Simulation summary

Crystal & Symmetry & Theory & Formation energy in the random phase approximation [eV per atom] \\
\hline
VHfF$_6$ & Fm$\bar{3}$m & the RPA on formation and cohesion (on r²SCAN's orbitals) & -3.51 \\